rhombohedral zirconium(III) iodide (space group R32, No. 155)
functional: mBJ
computed minimum direct gap minus fundamental gap with the modified Becke–Johnson potential: 0.11 eV